Crystal  Space group  Method  Result
vacancy-ordered double perovskite cesium hexabromoplatinate  Fm-3m  r2SCAN+rVV10  unit cell volume (36 atoms) 1187 Å³
thallium(I) telluride (Tl$_2$Te)  C2/c  PET-OMat (a learned potential that was trained on PBE), at its own relaxed structure and not DFT's  unit cell volume 4797 Å³; number of formula units Z 44